First-principles data

Within PET-MAD-S 1.6 (machine-learned potential), La2GaAl5 (space group Amm2) is found to have a unit cell volume of 356.6 Å³ and a number of formula units Z of 2.
Within PBEsol, Al1 Ir1 Nb1 Ni1 (space group P42/mmc) is found to have a unit cell volume of 112.9 Å³ and a number of atoms in the cell of 8.
Within HSE12, HfRhZn2 (space group Cmm2) is found to have a unit cell volume (Z = 2) of 128.7 Å³.
Within r2SCAN, Cr1 Fe5 Tl2 (space group I4/mmm) (remark: doubtful) is found to have a unit cell volume of 244.4 Å³, a number of formula units Z of 2 and a volume per atom of 15.27 Å³.
Within PBE, KSbO2S (space group P4mm) is found to have a unit cell volume of 98.55 Å³, a number of atoms in the cell of 5 and a volume per atom of 19.71 Å³.
Ga6 In1 P7 (space group R3m) was studied in r2SCAN, where its unit cell volume (hexagonal axes, 42 atoms) equals 882.3 Å³ and its volume per atom equals 21.01 Å³.
N8 Pb3 Si3 (space group P-6) was studied in HSE06, where its unit cell volume equals 192.2 Å³ and its number of formula units Z equals 1.
Within PET-OMat-S (machine-learned potential), α-AgGaO2 (space group R-3m) is found to have a unit cell volume (hexagonal axes) of 150.1 Å³ and a number of atoms in the cell of 12.